When KBaAu2H6 in C2/c is calculated with DFT (r2SCAN), the energy above the convex hull is 46 meV/atom, the cohesive energy is 2.67 eV per atom, the density of states at the Fermi level is 0.25 per eV per atom, the unrenormalised electronic heat capacity coefficient is 6.0 mJ/(mol K²), the mass per unit volume is 6.18 g/cc and the ΔH_f (incl. SOC) is -0.303 eV per atom.

We ran DFT (r2SCAN) on Hf8Al in I4/mmm and found that its energy above the convex hull is 49 meV/atom, its cohesive energy is 6.12 eV per atom, its density of states at the Fermi level is 0.83 per eV per atom, its unrenormalised electronic heat capacity coefficient is 17.64 mJ/(mol K²), its mass per unit volume is 12.48 g/cc and its ΔH_f (incl. SOC) is -0.067 eV per atom.

We ran DFT (r2SCAN) on Ag2 Ba1 Pt3 in P6/mmm and found that its energy above the convex hull is 10 meV/atom, its cohesive energy is 4.60 eV per atom, its density of states at the Fermi level is 0.30 per eV per atom, its unrenormalised electronic heat capacity coefficient is 4.20 mJ/(mol K²), its mass per unit volume is 12.85 g/cc and its ΔH_f (incl. SOC) is -0.436 eV per atom.

We ran DFT (r2SCAN) on Ag1 Al3 Y6 in P2_1/m and found that its energy above the convex hull is 64 meV/atom, its cohesive energy is 4.14 eV per atom, its density of states at the Fermi level is 0.81 per eV per atom, its unrenormalised electronic heat capacity coefficient is 19.2 mJ/(mol K²) and its mass per unit volume is 4.71 g/cc.

When SrCa3Ga4 in P4/mmm is calculated with DFT (r2SCAN), the energy above the convex hull is 73 meV/atom, the cohesive energy is 2.88 eV per atom, the density of states at the Fermi level is 0.35 per eV per atom, the unrenormalised electronic heat capacity coefficient is 6.64 mJ/(mol K²) and the mass per unit volume is 3.96 g/cc.

We ran DFT (r2SCAN) on Ca1 F8 Gd1 Na2 in I-4m2 and found that its energy above the convex hull is 60 meV/atom, its cohesive energy is 4.75 eV per atom, its density of states at the Fermi level is 0.57 per eV per atom, its unrenormalised electronic heat capacity coefficient is 16.1 mJ/(mol K²) and its mass per unit volume is 4.11 g/cc.

We ran DFT (r2SCAN) on Cu1 La1 Ni1 in C2/m and found that its energy above the convex hull is 15 meV/atom, its cohesive energy is 4.38 eV per atom, its density of states at the Fermi level is 0.73 per eV per atom, its unrenormalised electronic heat capacity coefficient is 5.19 mJ/(mol K²) and its mass per unit volume is 7.60 g/cc.

When Au1 Ni1 Ta1 Ti1 in P4mm is calculated with DFT (r2SCAN), the energy above the convex hull is 54 meV/atom, the cohesive energy is 5.52 eV per atom, the density of states at the Fermi level is 0.48 per eV per atom, the unrenormalised electronic heat capacity coefficient is 4.48 mJ/(mol K²), the mass per unit volume is 13.04 g/cc and the ΔH_f (incl. SOC) is -0.363 eV per atom.

We ran DFT (r2SCAN) on Fe1 Ru1 Sc1 Ta1 in P4mm and found that its energy above the convex hull is 58 meV/atom, its cohesive energy is 6.08 eV per atom, its density of states at the Fermi level is 0.30 per eV per atom, its unrenormalised electronic heat capacity coefficient is 2.88 mJ/(mol K²), its mass per unit volume is 10.32 g/cc and its ΔH_f (incl. SOC) is -0.351 eV per atom.

We ran DFT (r2SCAN) on Mg1 Pd3 Sc4 in P4/mmm and found that its energy above the convex hull is 45 meV/atom, its cohesive energy is 4.43 eV per atom, its density of states at the Fermi level is 0.65 per eV per atom, its unrenormalised electronic heat capacity coefficient is 12.32 mJ/(mol K²) and its mass per unit volume is 5.79 g/cc.

When Ni1 Pd12 Zn3 in P4/mmm is calculated with DFT (r2SCAN), the energy above the convex hull is 45 meV/atom, the cohesive energy is 3.87 eV per atom, the density of states at the Fermi level is 1.06 per eV per atom, the unrenormalised electronic heat capacity coefficient is 39.8 mJ/(mol K²) and the mass per unit volume is 11.05 g/cc.

We ran DFT (r2SCAN) on Cr3Ga in P4/mmm and found that its energy above the convex hull is 33 meV/atom, its cohesive energy is 3.36 eV per atom, its density of states at the Fermi level is 0.14 per eV per atom, its unrenormalised electronic heat capacity coefficient is 1.32 mJ/(mol K²) and its mass per unit volume is 6.90 g/cc.

When C1 Sc2 Si2 Y2 in I4/mmm is calculated with DFT (r2SCAN), the energy above the convex hull is 0.0 meV/atom, the cohesive energy is 5.63 eV per atom, the density of states at the Fermi level is 0.06 per eV per atom, the unrenormalised electronic heat capacity coefficient is 0.98 mJ/(mol K²) and the mass per unit volume is 3.88 g/cc.

We ran DFT (r2SCAN) on MgMnNi2C in P4/mmm and found that its energy above the convex hull is 80 meV/atom, its cohesive energy is 4.47 eV per atom, its density of states at the Fermi level is 0.31 per eV per atom, its unrenormalised electronic heat capacity coefficient is 3.70 mJ/(mol K²) and its mass per unit volume is 6.07 g/cc.

We ran DFT (r2SCAN) on Ag1 Dy1 Ge1 in P-62m and found that its energy above the convex hull is 0.0 meV/atom, its density of states at the Fermi level is 0.10 per eV per atom, its unrenormalised electronic heat capacity coefficient is 0.69 mJ/(mol K²) and its mass per unit volume is 9.27 g/cc.

We ran r2SCAN+rVV10 on terbium diantimonide (TbSb2) in Cmce (remark: 4f levels left out) and found that its energy above the convex hull is 28 meV/atom, its density of states at the Fermi level is 0.25 per eV per atom, its unrenormalised electronic heat capacity coefficient is 1.74 mJ/(mol K²), its mass per unit volume is 8.10 g/cc and its ΔH_f (incl. SOC) is -0.914 eV per atom.